Computed values

RuSi$_3$Y (space group I4mm, No. 107)
functional: PBEsol, quasi-harmonic to first order, at constant pressure, with the electrons' part, if any
heat capacity at constant pressure at 300 K by PBEsol: 113.5 J/(mol K)

Au$_2$KSi$_2$ (space group I4/mmm, No. 139)
functional: PBEsol, quasi-harmonic to first order, at constant pressure, with the electrons' part, if any
heat capacity at constant pressure at 300 K by PBEsol: 123.5 J/(mol K)

B$_2$C$_2$Lu (space group P4/mbm, No. 127)
functional: PBEsol, quasi-harmonic to first order, at constant pressure, with the electrons' part, if any
heat capacity at constant pressure at 300 K by PBEsol: 73.0 J/(mol K)

tetragonal NbO$_3$Sr
functional: PBEsol, quasi-harmonic to first order, at constant pressure
heat capacity at constant pressure at 300 K by PBEsol: 103.5 J/(mol K)

B$_6$Rb (space group Pm$\bar{3}$m, No. 221)
functional: PBEsol, quasi-harmonic to first order, at constant pressure
heat capacity at constant pressure at 300 K by PBEsol: 107.8 J/(mol K)

BaPRh (space group P2$_1$3, No. 198)
functional: PBEsol, quasi-harmonic to first order, at constant pressure, with the electrons' part, if any
heat capacity at constant pressure at 300 K by PBEsol: 70.8 J/(mol K)

YbRu2Si2 (space group I4/mmm)
functional: PBEsol, quasi-harmonic to first order, at constant pressure, with the electrons' part, if any
heat capacity at constant pressure at 300 K by PBEsol: 115.5 J/(mol K)

RhSi$_3$Th (space group I4mm, No. 107)
functional: PBEsol, quasi-harmonic to first order, at constant pressure, with the electrons' part, if any
heat capacity at constant pressure at 300 K by PBEsol: 114.0 J/(mol K)

GeSb$_3$Zr$_5$ (space group P6$_3$/mcm, No. 193)
functional: PBEsol, quasi-harmonic to first order, at constant pressure, with the electrons' part, if any
heat capacity at constant pressure at 300 K by PBEsol: 219.6 J/(mol K)

AlTcTi$_2$ (space group Fm$\bar{3}$m, No. 225)
functional: PBEsol, quasi-harmonic to first order, at constant pressure
heat capacity at constant pressure at 300 K by PBEsol: 92.4 J/(mol K)

BC$_5$La (space group Amm2, No. 38)
functional: PBEsol, quasi-harmonic to first order, at constant pressure, with the electrons' part, if any
heat capacity at constant pressure at 300 K by PBEsol: 88.2 J/(mol K)

Be2SiC2 (space group P42/nmc)
functional: PBEsol, quasi-harmonic to first order, at constant pressure, with the electrons' part, if any
heat capacity at constant pressure at 300 K by PBEsol: 69.5 J/(mol K)